Simulation summary

Crystal & Symmetry & Method & Result \\
\hline
CrCsN2 & #227 & r2SCAN meta-GGA & volume of the unit cell (Z = 8) 550.7 Å³; volume per atom 17.21 Å³ \\
Na4MgSi2Se6 & C2 & r2SCAN meta-GGA & volume of the unit cell 610.2 Å³; number of formula units Z 2 \\
Pd2Pt2GeSi3 & #6 & DFT (PBE) & volume of the unit cell 125.0 Å³; number of formula units Z 1 \\
Ag3Cs3P2 & #166 & PET-OMAD-S (machine-learned potential) & volume of the unit cell (hexagonal axes) 723.5 Å³; number of atoms in the cell 24 \\
TaVGe4 & #26 & rSCAN & volume of the unit cell (Z = 2) 191.9 Å³ \\
In3La7 & #71 & r2SCAN+rVV10 & volume of the unit cell 639.0 Å³; number of formula units Z 2; volume per atom 31.95 Å³ \\
Mo2WTaP4 & #25 & r2SCAN meta-GGA & volume of the unit cell (8 atoms) 118.3 Å³ \\
GaCuMg4 & #97 & r2SCAN meta-GGA & volume of the unit cell (Z = 2) 227.0 Å³ \\
InTlMg2 & #216 & r2SCAN meta-GGA & volume of the unit cell (16 atoms) 397.3 Å³ \\
In4NAs3 & #25 & r2SCAN+D3(BJ) & volume of the unit cell (Z = 1) 194.4 Å³ \\
Pt4LaCa & #71 & DFT (PBEsol) & volume of the unit cell (12 atoms) 259.9 Å³ \\
CoIrGe & #194 & PET-MAD-S 1.6 (machine-learned potential) & volume of the unit cell (6 atoms) 76.24 Å³; volume per atom 12.71 Å³ \\